Task: estimate the r²SCAN+rVV10 result for C5H9ClI5N5O in P-1.
Answer: average QTAIM charge of C 1.03 e, average QTAIM charge of H 0.48 e, average QTAIM charge of O -1.24 e, average QTAIM charge of N -1.34 e, average QTAIM charge of I -0.15 e and average QTAIM charge of Cl -0.76 e

Task: estimate the r2SCAN result for EuPd2 in Fd-3m.
Answer: slope of ln(magnetic moment) vs. ln(volume) -0.01 and K 103 GPa

Task: estimate the PET-MAD-S 1.6+D3(BJ) (machine-learned potential) result for Rb3At2IBr3Cl3 in Cm.
Answer: E_form -1.36 eV/atom

Q: What does r2SCAN give for HfPt3/GaAs(001)?
A: The interfacial energy is 1.19 J m-2.